DFT results

We ran r²SCAN + spin-orbit coupling on electrons as charge carriers in KTaB₂O₆ (Pmn2₁, orthorhombic) and found that its maximum S²σ/τ at 300 K is 7.5 ×10¹⁰ W/(m K² s), its maximum S²σ/τ at 600 K is 21 ×10¹⁰ W/(m K² s) and its maximum S²σ/τ at 900 K is 37 ×10¹⁰ W/(m K² s).

When hole carriers in warwickite-type MgScO(BO₃) is calculated with r²SCAN + spin-orbit coupling, the maximum S²σ/τ at 300 K is 10 ×10¹⁰ W/(m K² s), the maximum S²σ/τ at 600 K is 14 ×10¹⁰ W/(m K² s) and the maximum S²σ/τ at 900 K is 14 ×10¹⁰ W/(m K² s).

We ran HSE06 + spin-orbit coupling on electrons as charge carriers in In₂TeSe₄ (I4/m, tetragonal) and found that its maximum S²σ/τ at 300 K is 7.5 ×10¹⁰ W/(m K² s), its maximum S²σ/τ at 600 K is 24 ×10¹⁰ W/(m K² s) and its maximum S²σ/τ at 900 K is 44 ×10¹⁰ W/(m K² s).

We ran HSE06 + spin-orbit coupling on electrons as charge carriers in wurtzite cadmium telluride (P6₃mc, hexagonal) and found that its maximum S²σ/τ at 300 K is 1.2 ×10¹⁰ W/(m K² s), its maximum S²σ/τ at 600 K is 3.4 ×10¹⁰ W/(m K² s) and its maximum S²σ/τ at 900 K is 6.1 ×10¹⁰ W/(m K² s).

When hole carriers in strontium gallium oxide SrGa₄O₇ (C2/c, monoclinic) is calculated with r²SCAN + spin-orbit coupling, the maximum S²σ/τ at 300 K is 11 ×10¹⁰ W/(m K² s), the maximum S²σ/τ at 600 K is 15 ×10¹⁰ W/(m K² s) and the maximum S²σ/τ at 900 K is 16 ×10¹⁰ W/(m K² s).

We ran HSE06 on electrons as charge carriers in NaCl-type terbium phosphide and found that its maximum S²σ/τ at 300 K is 2.9 ×10¹⁰ W/(m K² s), its maximum S²σ/τ at 600 K is 10 ×10¹⁰ W/(m K² s) and its maximum S²σ/τ at 900 K is 20 ×10¹⁰ W/(m K² s).

We ran r²SCAN + spin-orbit coupling on electrons in Cs3ZnH5 (I4/mcm) and found that its maximum S²σ/τ at 300 K is 11 ×10¹⁰ W/(m K² s), its maximum S²σ/τ at 600 K is 33 ×10¹⁰ W/(m K² s) and its maximum S²σ/τ at 900 K is 60 ×10¹⁰ W/(m K² s).

We ran HSE06 + spin-orbit coupling on hole carriers in lutetium gallium oxide LuGaO₃ (P6₃/mmc, hexagonal) and found that its maximum S²σ/τ at 300 K is 9.3 ×10¹⁰ W/(m K² s), its maximum S²σ/τ at 600 K is 31 ×10¹⁰ W/(m K² s) and its maximum S²σ/τ at 900 K is 50 ×10¹⁰ W/(m K² s).